First-principles data

Calculations on SrNb6O16 in Amm2, no. 38 with DFT (r2SCAN) yield a directionally averaged high-frequency permittivity of 5.73.
Calculations on Si(CN2)2 in Pn-3m, no. 224 with DFT (r2SCAN) yield a directionally averaged high-frequency permittivity of 2.47.
With DFT (r2SCAN), we obtain for MgNb4O10 in P1 a directionally averaged high-frequency permittivity of 8.60.